Simulation summary

When monoclinic H2CdSiO4 (Pm) is calculated with GGA-PBEsol, the cell volume V (8 atoms) is 65.67 Å³.
When orthorhombic Na2GeBr4 (Cmmm) is calculated with MS1, the cell volume V (Z = 2) is 424.9 Å³.
We ran GGA-PBEsol on Hg2Zn4SSe5 (Cm) and found that its cell volume V (24 atoms) is 573.0 Å³.
When monoclinic tantalum diselenide (TaSe2) (C2/m) is calculated with rVV10, the cell volume V is 409.0 Å³ and the number of atoms in the cell is 18.